First-principles data

Compound & Space group & Functional & Result \\
\hline
wurtzite-stannite Cu$_{2}$MgSiS$_{4}$ & - & r²SCANh & unit cell volume (16 atoms) 298.7 Å³; volume per atom 18.67 Å³ \\
HoGeSi & #63 & LDA & unit cell volume 229.1 Å³; number of atoms in the cell 12 \\
As$_{2}$P$_{2}$S$_{7}$ & #14 & r²SCAN+rVV10 & unit cell volume (Z = 4) 1089 Å³; volume per atom 24.76 Å³ \\
Ga$_{4}$P$_{2}$AsSb & #115 & GGA-PBEsol & unit cell volume 181.3 Å³; number of atoms in the cell 8 \\